Calculated properties

a (001)-oriented MnNaO4 surface in I41/a was studied in r2SCAN, where its surface IP from the functional used for the slab equals 8.13 eV and its E_vac − E_CBM with the slab's XC functional equals 6.39 eV.